DFT results

- Ba$_{5}$Bi$_{5}$O$_{13}$ (C2, No. 5): r2SCAN meta-GGA n(Ba 5p) per atom summed over filled states 5.9, band center ε_5p − E$_{VBM}$ of occupied Ba states -12.32 eV, n(Bi 6s) per atom summed over filled states 1.5, band center ε_6s − E$_{VBM}$ of occupied Bi states -9.13 eV, n(Bi 6p) per atom summed over filled states 1.5, band center ε_6p − E$_{VBM}$ of occupied Bi states -4.27 eV
- Bi$_{2}$SeS$_{2}$ (Immm, No. 71): r²SCAN+rVV10 n(Bi 6s) per atom summed over filled states 2.0, band center ε_6s − E$_{VBM}$ of occupied Bi states -10.23 eV, n(Bi 6p) per atom summed over filled states 2.2, n(Se 4p) per atom summed over filled states 4.7, band center ε_4p − E$_{VBM}$ of occupied Se states -1.75 eV, n(S 3p) per atom summed over filled states 4.7
- cryolite-type Na$_{3}$TiF$_{6}$: r²SCAN+U n(Ti 3d) per atom summed over filled states 2.0, band center ε_3d − E$_{VBM}$ of occupied Ti states -3.74 eV, n(F 2p) per atom summed over filled states 5.7, band center ε_2p − E$_{VBM}$ of occupied F states -5.67 eV
- AuGe$_{3}$Te$_{4}$ (Amm2, No. 38): r²SCAN+rVV10 n(Au 5d) per atom summed over filled states 9.7, centre of gravity of the occupied Au 5d states with respect to the Fermi energy -4.30 eV, n(Ge 4s) per atom summed over filled states 1.8, centre of gravity of the occupied Ge 4s states with respect to the Fermi energy -7.72 eV, n(Ge 4p) per atom summed over filled states 2.3, n(Te 5s) per atom summed over filled states 1.8
- MgBi$_{2}$ (C2/m, No. 12): r²SCAN+rVV10 n(Bi 6s) per atom summed over filled states 1.9, centre of gravity of the occupied Bi 6s states with respect to the Fermi energy -10.90 eV, n(Bi 6p) per atom summed over filled states 3.5, centre of gravity of the occupied Bi 6p states with respect to the Fermi energy -2.63 eV
- BaZnMnF$_{7}$ (P2$_{1}$/c, No. 14): r²SCAN+U n(F 2p) per atom summed over filled states 5.7, band center ε_2p − E$_{VBM}$ of occupied F states -3.56 eV
- hexagonal diamond Si (P63/mmc): r2SCAN meta-GGA n(Si 3p) per atom summed over filled states 2.8, band center ε_3p − E$_{VBM}$ of occupied Si states -3.92 eV
- Rb2Hg(CN)4 (Fd-3m): r²SCAN+rVV10 n(Rb 4p) per atom summed over filled states 6.0, band center ε_4p − E$_{VBM}$ of occupied Rb states -7.85 eV, n(Hg 5d) per atom summed over filled states 9.8, band center ε_5d − E$_{VBM}$ of occupied Hg states -4.67 eV, n(C 2p) per atom summed over filled states 2.6, band center ε_2p − E$_{VBM}$ of occupied C states -1.88 eV
- Ag$_{5}$Si$_{2}$Te$_{7}$ (Cc, No. 9): r²SCAN+rVV10 n(Ag 4d) per atom summed over filled states 9.9, centre of gravity of the occupied Ag 4d states with respect to the Fermi energy -3.91 eV, n(Si 3p) per atom summed over filled states 2.5, n(Te 5s) per atom summed over filled states 1.8, centre of gravity of the occupied Te 5s states with respect to the Fermi energy -11.19 eV, n(Te 5p) per atom summed over filled states 4.5
- AgCuCl$_{6}$ (P$\bar{1}$, No. 2): r²SCAN+rVV10 n(Ag 4d) per atom summed over filled states 9.5, band center ε_4d − E$_{VBM}$ of occupied Ag states -3.46 eV, n(Cu 3d) per atom summed over filled states 9.4, band center ε_3d − E$_{VBM}$ of occupied Cu states -2.33 eV, n(Cl 3p) per atom summed over filled states 5.3, band center ε_3p − E$_{VBM}$ of occupied Cl states -2.89 eV
- LiTl2YCl6 (P21/c): r²SCAN+rVV10 n(Tl 6s) per atom summed over filled states 2.0, band center ε_6s − E$_{VBM}$ of occupied Tl states -2.70 eV, n(Tl 6p) per atom summed over filled states 0.7, n(Y 4d) per atom summed over filled states 1.6, n(Cl 3p) per atom summed over filled states 5.5, band center ε_3p − E$_{VBM}$ of occupied Cl states -1.69 eV
- C$_{8}$H$_{24}$La$_{2}$O$_{20}$P$_{4}$ (P$\bar{1}$, No. 2): r²SCAN+rVV10 n(La 5d) per atom summed over filled states 1.1, band center ε_5d − E$_{VBM}$ of occupied La states -3.92 eV, n(La 4f) per atom summed over filled states 0.2, band center ε_4f − E$_{VBM}$ of occupied La states -2.78 eV, n(H 1s) per atom summed over filled states 0.4, band center ε_1s − E$_{VBM}$ of occupied H states -6.58 eV
- Pd$_{8}$BiSb$_{2}$ (P$\bar{1}$, No. 2): r2SCAN meta-GGA n(Pd 4d) per atom summed over filled states 9.4, centre of gravity of the occupied Pd 4d states with respect to the Fermi energy -2.89 eV, n(Bi 6s) per atom summed over filled states 1.7, centre of gravity of the occupied Bi 6s states with respect to the Fermi energy -11.33 eV, n(Bi 6p) per atom summed over filled states 3.1, centre of gravity of the occupied Bi 6p states with respect to the Fermi energy -3.93 eV
- PdPtGe$_{2}$ (P$\bar{3}$m1, No. 164): r2SCAN meta-GGA n(Pd 4d) per atom summed over filled states 9.2, centre of gravity of the occupied Pd 4d states with respect to the Fermi energy -3.87 eV, n(Pt 5d) per atom summed over filled states 8.9, centre of gravity of the occupied Pt 5d states with respect to the Fermi energy -4.20 eV, n(Ge 4s) per atom summed over filled states 1.5, centre of gravity of the occupied Ge 4s states with respect to the Fermi energy -8.95 eV
- Hf$_{2}$Ti$_{3}$TaN$_{6}$ (C2/m, No. 12): r2SCAN meta-GGA n(N 2p) per atom summed over filled states 4.2, centre of gravity of the occupied N 2p states with respect to the Fermi energy -5.86 eV
- Ag$_{7}$In$_{4}$Ga (C2/m, No. 12): r2SCAN meta-GGA n(Ag 4d) per atom summed over filled states 9.8, centre of gravity of the occupied Ag 4d states with respect to the Fermi energy -5.31 eV, n(In 5s) per atom summed over filled states 1.3, centre of gravity of the occupied In 5s states with respect to the Fermi energy -5.65 eV, n(In 5p) per atom summed over filled states 2.3, centre of gravity of the occupied In 5p states with respect to the Fermi energy -3.39 eV
- CuGa$_{4}$ (Cmmm, No. 65): r2SCAN meta-GGA n(Cu 3d) per atom summed over filled states 9.6, centre of gravity of the occupied Cu 3d states with respect to the Fermi energy -3.90 eV, n(Ga 4s) per atom summed over filled states 1.1, centre of gravity of the occupied Ga 4s states with respect to the Fermi energy -6.16 eV, n(Ga 4p) per atom summed over filled states 2.0, centre of gravity of the occupied Ga 4p states with respect to the Fermi energy -3.71 eV
- BaMgZnO3 (Cmcm): r2SCAN meta-GGA n(Ba 5p) per atom summed over filled states 5.9, band center ε_5p − E$_{VBM}$ of occupied Ba states -12.08 eV, n(Zn 3d) per atom summed over filled states 9.9, band center ε_3d − E$_{VBM}$ of occupied Zn states -5.03 eV, n(O 2p) per atom summed over filled states 5.4, band center ε_2p − E$_{VBM}$ of occupied O states -2.42 eV
- Ce$_{4}$CO$_{3}$ (R$\bar{3}$m, No. 166): r2SCAN meta-GGA n(O 2p) per atom summed over filled states 4.7, centre of gravity of the occupied O 2p states with respect to the Fermi energy -5.39 eV
- Ni2InSn2 (Pmmn): r2SCAN meta-GGA n(Ni 3d) per atom summed over filled states 9.0, centre of gravity of the occupied Ni 3d states with respect to the Fermi energy -2.19 eV, n(In 5s) per atom summed over filled states 1.1, centre of gravity of the occupied In 5s states with respect to the Fermi energy -6.68 eV, n(In 5p) per atom summed over filled states 2.2, centre of gravity of the occupied In 5p states with respect to the Fermi energy -4.57 eV
- MgAg$_{8}$Ga$_{2}$ (C2/m, No. 12): r2SCAN meta-GGA n(Ag 4d) per atom summed over filled states 9.8, centre of gravity of the occupied Ag 4d states with respect to the Fermi energy -5.14 eV, n(Ga 4s) per atom summed over filled states 1.4, centre of gravity of the occupied Ga 4s states with respect to the Fermi energy -6.30 eV, n(Ga 4p) per atom summed over filled states 2.6, centre of gravity of the occupied Ga 4p states with respect to the Fermi energy -3.48 eV
- Ca$_{2}$NiN$_{2}$ (I4/mmm, No. 139): r2SCAN meta-GGA n(Ni 3d) per atom summed over filled states 8.4, band center ε_3d − E$_{VBM}$ of occupied Ni states -2.37 eV, n(N 2p) per atom summed over filled states 4.6, band center ε_2p − E$_{VBM}$ of occupied N states -2.15 eV
- Sr2MgGa3Sn4 (P-4m2): r2SCAN meta-GGA n(Sn 5p) per atom summed over filled states 3.1, centre of gravity of the occupied Sn 5p states with respect to the Fermi energy -2.90 eV
- PbBi$_{6}$S$_{10}$ (R$\bar{3}$m, No. 166): r²SCAN+rVV10 n(S 3p) per atom summed over filled states 4.6, band center ε_3p − E$_{VBM}$ of occupied S states -2.40 eV